Within r2SCAN meta-GGA, Ca4TiN4 [P-1] is found to have a ρ_calc of 3.11 g/cm³, a formation energy ΔE_cp relative to the most competing phases of -51 meV per atom and a cohesive energy of the solid of 4.93 eV/atom.